First-principles data

rock-salt ScSb (space group Fm-3m, cubic), at 4.5 GPa
functional: PET-OMAD-S (machine-learned potential)
remark: without LO-TO splitting
top optical phonon: 238 cm⁻¹

L21 HfNi2Ga
functional: PET-OMAD-S (machine-learned potential)
remark: without LO-TO splitting
top optical phonon: 193 cm⁻¹

rock-salt SrTe, at 4 GPa
functional: GGA-PBEsol
remark: without LO-TO splitting
top optical phonon: 143 cm⁻¹

RhAgCu2 (space group P4/mmm)
functional: r²SCAN
remark: without LO-TO splitting
top optical phonon: 238 cm⁻¹